According to r2SCAN meta-GGA, tetragonal Ir2ZnB2 [I4/mmm, no. 139] has a volume of the unit cell of 111.0 Å³ and a number of formula units Z of 2. At the rev-vdW-DF2 level, rhombohedral BiSbSe2Te [R3m, no. 160] shows a volume of the unit cell (hexagonal axes) of 446.8 Å³ and a number of formula units Z of 3. At the PET-OMAD-S (machine-learned potential) level, Bi-IV [Cmce] shows a volume of the unit cell (16 atoms) of 493.4 Å³. At the DFT-LDA level, tetragonal ZnIn2SnAs4 [I-42m, no. 121] shows a volume of the unit cell of 415.1 Å³ and a number of formula units Z of 2. At the BEEF-vdW level, La2Cu2S5 [P42/m] shows a volume of the unit cell (18 atoms) of 408.7 Å³. At the r2SCAN meta-GGA level, orthorhombic Sc4C2S [Cmcm, no. 63] shows a volume of the unit cell (28 atoms) of 434.3 Å³. At the DFT-LDA level, Sc2SiGeTe6 [R3] shows a volume of the unit cell (hexagonal axes) of 870.1 Å³, a number of formula units Z of 3 and a volume per atom of 29.00 Å³. According to r²SCAN+rVV10, orthorhombic Sc5GaTe4 [Cmcm, no. 63] has a volume of the unit cell (40 atoms) of 992.0 Å³ and a volume per atom of 24.80 Å³. According to DFT (PBEsol), monoclinic PdNi3SiGe3 [Pm, no. 6] has a volume of the unit cell of 108.0 Å³, a number of atoms in the cell of 8 and a volume per atom of 13.51 Å³. At the r²SCAN+rVV10 level, orthorhombic Ra2TiTcO6 [Amm2, no. 38] shows a volume of the unit cell of 538.8 Å³ and a number of formula units Z of 4. At the r2SCAN meta-GGA level, orthorhombic Al2Mo3O12 [Pbcn, no. 60] shows a volume of the unit cell (Z = 4) of 1036 Å³. According to SCAN+rVV10, rhombohedral LaFBr2 [R3m, no. 160] has a volume of the unit cell (hexagonal axes) of 320.5 Å³, a number of atoms in the cell of 12 and a volume per atom of 26.71 Å³. According to r2SCAN meta-GGA, monoclinic K2GeF8 [C2/m, no. 12] has a volume of the unit cell of 341.7 Å³ and a number of formula units Z of 2. At the PET-MAD-S 1.6 (machine-learned potential) level, orthorhombic BaLaAg10 [Pmmm, no. 47] shows a volume of the unit cell of 268.3 Å³ and a number of formula units Z of 1. At the r²SCAN+rVV10 level, CoMn2S3 [Immm] shows a volume of the unit cell (Z = 2) of 194.4 Å³. According to r2SCAN meta-GGA, cubic SrGeBr6 [Fm-3m, no. 225] has a volume of the unit cell (32 atoms) of 1338 Å³. At the r2SCAN meta-GGA level, Nb4C3S [P-6m2] shows a volume of the unit cell (Z = 1) of 100.4 Å³ and a volume per atom of 12.55 Å³. At the AM05 level, cubic HfZr3Se8 [P-43m, no. 215] shows a volume of the unit cell of 278.9 Å³ and a number of atoms in the cell of 12. According to r2SCAN meta-GGA, hexagonal Zr2Fe3Al [P63/mmc, no. 194] has a volume of the unit cell of 183.4 Å³, a number of formula units Z of 2 and a volume per atom of 15.28 Å³. At the r2SCAN meta-GGA level, trigonal Hf3TiC2S2 [P-3m1, no. 164] shows a volume of the unit cell of 227.7 Å³ and a number of formula units Z of 2. At the BEEF-vdW level, cubic MoSe2 [Pa-3, no. 205] shows a volume of the unit cell of 255.0 Å³, a number of formula units Z of 4 and a volume per atom of 21.25 Å³. At the SevenNet-0 (machine-learned potential) level, tetragonal TaTi2Nb12 [I4/m, no. 87] shows a volume of the unit cell of 543.4 Å³ and a number of atoms in the cell of 30. According to DFT (PBEsol), monoclinic SnGeSiS6 [P2, no. 3] has a volume of the unit cell (9 atoms) of 268.8 Å³. At the r2SCAN meta-GGA level, trigonal TaW5 [P-3m1, no. 164] shows a volume of the unit cell of 97.08 Å³ and a number of atoms in the cell of 6.